First-principles data

Task: estimate the r2SCAN result for Ca2Zn6In [P-3m1].
Answer: width of hyperbolic range 0.00 eV and mean interband ε2 from 800 to 2500 nm 61

Task: estimate the r2SCAN result for Mg2PdCu intermetallic [P4/mmm, #123].
Answer: width of hyperbolic range 0.00 eV and mean interband ε2 from 800 to 2500 nm 21

Task: estimate the r2SCAN result for BaAu2Zn [Pnma].
Answer: width of hyperbolic range 0.00 eV and mean interband ε2 from 800 to 2500 nm 31

Q: What does r2SCAN give for SrAgIn [Pnma]?
A: The width of hyperbolic range is 0.00 eV and the mean interband ε2 from 800 to 2500 nm is 35.

Task: estimate the r2SCAN result for SrNiAuGa2 [P4/nmm].
Answer: width of hyperbolic range 0.00 eV and mean interband ε2 from 800 to 2500 nm 38

Task: estimate the r2SCAN result for Ca2Pt4AlSi3 (calcium platinum aluminum silicide) [P-4m2, #115].
Answer: width of hyperbolic range 0.00 eV and mean interband ε2 from 800 to 2500 nm 45

Task: estimate the r2SCAN result for BaC8 (barium carbide) [Fddd, #70].
Answer: width of hyperbolic range 0.00 eV and mean interband ε2 from 800 to 2500 nm 13

Q: What does r2SCAN give for Rh5In7 intermetallic [I4mm, #107]?
A: The width of hyperbolic range is 0.00 eV and the mean interband ε2 from 800 to 2500 nm is 46.

Task: estimate the r2SCAN result for Ni8Ge2B3 [Pmmn, #59].
Answer: width of hyperbolic range 0.00 eV and mean interband ε2 from 800 to 2500 nm 38

Task: estimate the r2SCAN result for Sr2MgCu4Si3 (strontium magnesium copper silicide) [P-4m2, #115].
Answer: width of hyperbolic range 0.00 eV and mean interband ε2 from 800 to 2500 nm 26

Task: estimate the r2SCAN result for Pa2OsSi2 (protactinium osmium silicide) [Immm, #71].
Answer: width of hyperbolic range 0.00 eV and mean interband ε2 from 800 to 2500 nm 48